r2SCAN+SOC run on TaRuRhGa (I-4m2) finished: unit cell volume = 117.3 Å³, number of atoms in the cell = 8
PBEsol run on Ca2AgPtIn4 (Amm2, orthorhombic) finished: unit cell volume (Z = 2) = 362.9 Å³, volume per atom = 22.68 Å³